{"compound": "zinc-blende AlP", "space_group": "F-43m", "system": "Si on P's site", "method": "r2SCAN with HSE06 band edges", "(0/-1) level relative to the valence band maximum [eV]": 0.93, "(0/-1) level's depth below the conduction band minimum [eV]": 1.36}
{"compound": "monoclinic NiOF3", "space_group": "C2/m, monoclinic", "system": "-2.4% axial strain in the [010] direction", "method": "PBEsol+DMFT", "largest local d moment surviving at long times in the paramagnet [μ_B]": 1.861, "largest unscreened (instantaneous) d-shell local moment [μ_B]": 1.896}
{"compound": "rhombohedral Hf2Pd3Au3", "space_group": "R32, rhombohedral", "method": "r²SCAN", "intraband plasma frequency [eV]": 4.06, "rms Fermi velocity ⟨v_F²⟩^(1/2) [×10⁵ m/s]": 5.04, "product of electrical resistivity ρ and carrier mean free path λ [×10⁻¹⁶ Ω m²]": 16.6, "minimum plasma frequency [eV]": 4.04, "largest intraband plasma frequency [eV]": 4.12, "product of bulk resistivity and mean free path (ρ0λ) along the optimal axis [×10⁻¹⁶ Ω m²]": 16.2}
{"compound": "tetragonal Sr2Ca2As2O", "space_group": "I4/mmm, tetragonal", "system": "absolute temperature 600 K", "method": "r2SCAN+rVV10", "lattice contribution to the thermal conductivity parallel to a [W/m·K]": 2.2, "κ_lat (b axis) [W/m·K]": 2.2, "lattice thermal conductivity along the c axis [W/m·K]": 1.6}
{"compound": "monoclinic InAl2P3", "space_group": "Cc, monoclinic", "system": "phosphorus-on-indium antisite defect (P_{In}), at the chemical potential limit most favorable to the defect", "method": "r2SCAN with HSE06 band edges", "remark": "further charges may be stable", "formation energy with the Fermi level at midgap [eV]": 1.93}
{"compound": "tetragonal MgZr2Pd2", "space_group": "P4/mbm, tetragonal", "method": "r²SCAN", "shortest Zr–Pd distance [angstrom]": 2.74, "shortest Mg–Pd distance [angstrom]": 2.99}
{"compound": "spinel MgSc2Se4", "space_group": "Fd-3m", "system": "holes", "method": "HSE06 + spin-orbit coupling", "Seebeck coefficient (1e+18 cm⁻³ doping, 600 K) [μV/K]": 599, "Seebeck coefficient (1e+19 cm⁻³ doping, 600 K) [μV/K]": 401, "Seebeck coefficient (1e+20 cm⁻³ doping, 600 K) [μV/K]": 212, "Seebeck coefficient (1e+21 cm⁻³ doping, 600 K) [μV/K]": 73}
{"compound": "monoclinic BaAsSe2", "space_group": "C2, monoclinic", "system": "electrons in the conduction band", "method": "r2SCAN + spin-orbit coupling", "Seebeck coefficient (1e+18 cm⁻³ doping, 600 K) [μV/K]": -560, "Seebeck coefficient (1e+19 cm⁻³ doping, 600 K) [μV/K]": -363, "Seebeck coefficient (1e+20 cm⁻³ doping, 600 K) [μV/K]": -180, "Seebeck coefficient (1e+21 cm⁻³ doping, 600 K) [μV/K]": -61}